| Formula | Symmetry | Method | Heat capacity at constant pressure at 300 K by PBEsol [J/(mol K)] |
|---|---|---|---|
| BaAu5 | P6/mmm | PBEsol, quasi-harmonic to first order, at constant pressure, with the electrons' part, if any | 154.2 |
| MgBe2P2 | P-3m1 | PBEsol, quasi-harmonic to first order, at constant pressure, with the electrons' part, if any | 101.5 |